DFT results

Ba$_4$SnTe$_5$ (space group I4/mmm) | r2SCAN+rVV10 | B$_0$: 34 GPa
Be9Sb2SiTe8 (space group P-4m2) | r2SCAN+rVV10 | B$_0$: 62 GPa
LaZnAl$_3$ (space group I4mm) | r2SCAN meta-GGA | B$_0$: 77 GPa
LaZrN2 (space group R-3m) | r2SCAN+rVV10 | B$_0$: 193 GPa
BaSr$_2$SnO (space group P4/mmm) | DFT-LDA | B$_0$: 51 GPa
BiInN$_2$ (space group Pnma) | r2SCAN+rVV10 | B$_0$: 64 GPa
IrZnGa2 (space group Cmcm) | r2SCAN meta-GGA | B$_0$: 137 GPa
BaMnNiAs$_2$ (space group I-4m2) | r2SCAN meta-GGA | B$_0$: 58 GPa
ScAlTeO6 (space group P42nm) | r2SCAN meta-GGA | B$_0$: 206 GPa
Mn$_2$SnV$_3$(PO$_4$)$_6$ (space group P1) | r2SCAN+U | B$_0$: 143 GPa
CdHgZn$_3$Te$_5$ (space group R3m) | Stillinger-Weber (force field) | B$_0$: 49 GPa
Li$_2$IrSi$_3$ (space group P6$_3$/mmc) | r2SCAN meta-GGA | B$_0$: 123 GPa
ScZrGa (space group P6$_3$/mmc) | r2SCAN meta-GGA | B$_0$: 91 GPa
La$_6$Pd$_{13}$Zn$_4$ (space group Im-3m) | r2SCAN meta-GGA | B$_0$: 106 GPa
TaVGa (space group Imma) | r2SCAN meta-GGA | B$_0$: 178 GPa
Cr$_4$Ti$_5$GeO$_{18}$ (space group P-1) | r2SCAN+U | B$_0$: 214 GPa